First-principles data

Al3Ir2La2 (space group C2/m) by r²SCAN → L* 74, colour parameter a* 4, CIELAB yellow-blue coordinate b* 2, C*ab 4
InPdBa (space group Pbcm) by r²SCAN → L* 81, colour parameter a* -2, CIELAB yellow-blue coordinate b* 13, C*ab 13
Rh6LaGeSi3 (space group P-6m2) by r²SCAN → L* 78, colour parameter a* 1, CIELAB yellow-blue coordinate b* 4, C*ab 4
Zn3Pd2Ni (space group P4/mmm) by r²SCAN → L* 79, colour parameter a* 3, CIELAB yellow-blue coordinate b* 3, C*ab 5
Sn3Nb12Ta (space group Pmmm) by r²SCAN → L* 81, colour parameter a* 1, CIELAB yellow-blue coordinate b* 3, C*ab 3
Ba5SiAt4 (space group I4/m) by r²SCAN+rVV10 → L* 53, colour parameter a* 2, CIELAB yellow-blue coordinate b* 7, C*ab 7
Ru3Ti2Sc (space group P4/mmm) by r²SCAN → L* 79, colour parameter a* 4, CIELAB yellow-blue coordinate b* -2, C*ab 5
Sn2Cu4La3Ge2 (space group Immm) by r²SCAN → L* 75, colour parameter a* 2, CIELAB yellow-blue coordinate b* -2, C*ab 2
Al2MgSi2 (space group P-3m1) by r²SCAN → L* 79, colour parameter a* -3, CIELAB yellow-blue coordinate b* -6, C*ab 7
In2PdBa (space group Cmcm) by r²SCAN → L* 76, colour parameter a* 0.00, CIELAB yellow-blue coordinate b* 1, C*ab 1
BiPd2Sr2 (space group Immm) by r²SCAN+rVV10 → L* 76, colour parameter a* -5, CIELAB yellow-blue coordinate b* 9, C*ab 10
HgCs2Br (space group Cmcm) by r²SCAN+rVV10 → L* 37, colour parameter a* 12, CIELAB yellow-blue coordinate b* 11, C*ab 17
Mg6Ba4F19 (space group I23) by r²SCAN → L* 16, colour parameter a* 6, CIELAB yellow-blue coordinate b* 12, C*ab 14
In2PdLa2 (space group C2/m) by r²SCAN → L* 77, colour parameter a* 0.00, CIELAB yellow-blue coordinate b* 6, C*ab 6
Zn14AuAg (space group Amm2) by r²SCAN → L* 92, colour parameter a* 0.00, CIELAB yellow-blue coordinate b* -3, C*ab 3
Bi2Yb (space group Cmcm) by r²SCAN+rVV10 → L* 81, colour parameter a* 3, CIELAB yellow-blue coordinate b* 5, C*ab 6
Ca4Pd3Pt (space group P4/mmm) by r²SCAN → L* 86, colour parameter a* -1, CIELAB yellow-blue coordinate b* 15, C*ab 15
Ca5GeSi2 (space group I4/mcm) by r²SCAN → L* 75, colour parameter a* -7, CIELAB yellow-blue coordinate b* -2, C*ab 7
Sn3IrBa (space group I4mm) by r²SCAN → L* 76, colour parameter a* 2, CIELAB yellow-blue coordinate b* 2, C*ab 3
TcTa2 (space group I4/mmm) by r²SCAN → L* 80, colour parameter a* 1, CIELAB yellow-blue coordinate b* -1, C*ab 2
Ga8CuPd2 (space group C2/m) by r²SCAN → L* 87, colour parameter a* 0.00, CIELAB yellow-blue coordinate b* 0.00, C*ab 0.00
GaIrV6 (space group Amm2) by r²SCAN → L* 81, colour parameter a* 4, CIELAB yellow-blue coordinate b* 3, C*ab 5
AlRuZr (space group Cmcm) by r²SCAN → L* 76, colour parameter a* -3, CIELAB yellow-blue coordinate b* 2, C*ab 4
FeRh2Si (space group Cmcm) by r²SCAN → L* 78, colour parameter a* 0.00, CIELAB yellow-blue coordinate b* 2, C*ab 2
Mg2ScLa (space group P4/mmm) by r²SCAN → L* 84, colour parameter a* 0.00, CIELAB yellow-blue coordinate b* 5, C*ab 5
ThSbTe (space group P4/nmm) by r²SCAN+rVV10 → L* 66, colour parameter a* -2, CIELAB yellow-blue coordinate b* -9, C*ab 9
In4RhMg3 (space group I4/mmm) by r²SCAN → L* 86, colour parameter a* 0.00, CIELAB yellow-blue coordinate b* 2, C*ab 2
GaZnYCa (space group F-43m) by r²SCAN → L* 79, colour parameter a* -3, CIELAB yellow-blue coordinate b* -5, C*ab 6
MgAu12In3 (space group P4/mmm) by r²SCAN → L* 86, colour parameter a* 3, CIELAB yellow-blue coordinate b* 7, C*ab 8
GaPtNiSc (space group P-6m2) by r²SCAN → L* 76, colour parameter a* 3, CIELAB yellow-blue coordinate b* 7, C*ab 8
Ag2IrY3 (space group Cmmm) by r²SCAN → L* 72, colour parameter a* 5, CIELAB yellow-blue coordinate b* 9, C*ab 10
ScZn11Al (space group C2/m) by r²SCAN → L* 86, colour parameter a* -1, CIELAB yellow-blue coordinate b* -2, C*ab 2